We ran r²SCAN on Gd5Tc2O12 [C2/m] and found that its EFG tensor eigenvalue Vzz for Tc is 10.3 ×10²¹ V/m², its asymmetry parameter of the electric field gradient at Tc is 0.67, its Tc quadrupolar coupling constant CQ (absolute value) is 32.2 MHz and its highest nuclear quadrupole resonance frequency of technetium is 5.16 MHz. When Na3MoBr7 [Cm] is calculated with r2SCAN+U+rVV10 shifted to the HSE06 gap, the index of refraction at 38° to the a-axis for a wavelength of 589 nm is 1.63, the refractive index at 589 nm at 33° to the c axis is 1.85 and the n (E ∥ b, λ = 589 nm) is 2.01.